ScTaO4 [Pnc2] was studied in r2SCAN, where its highest polar LO phonon frequency equals 812 1/cm.